K2AgU3S8 [Cm] by r²SCAN+rVV10 → energy above the hull (EAH) 52 meV/atom, energy of cohesion 4.91 eV/atom, calculated density 4.75 g/cm^3, heat of formation with spin-orbit effects included -1.517 eV/atom
orthorhombic VMoNiIr [Pmmm] by r²SCAN → 400–700 nm absorption cross section per volume of a sphere in water in the small-particle limit 7.7 μm²/μm³, 700–1350 nm absorption cross section per volume of a sphere in water in the small-particle limit 3.1 μm²/μm³